LiSrSb [Pnma, No. 62] by r2SCAN meta-GGA → volume of the conventional unit cell 330.2 Å³, number of atoms in the cell 12, volume per atom 27.52 Å³